optB86b-vdW gives lanthanum tritelluride [Cmcm, orthorhombic] a volume of the unit cell (16 atoms) of 512.8 Å³ and a volume per atom of 32.05 Å³.
SevenNet-0 (machine-learned potential) gives the iron aluminum gallium boride Fe6Al2GaB6 [C2/m, monoclinic] a unit cell volume (Z = 2) of 278.8 Å³ and a volume per atom of 9.292 Å³.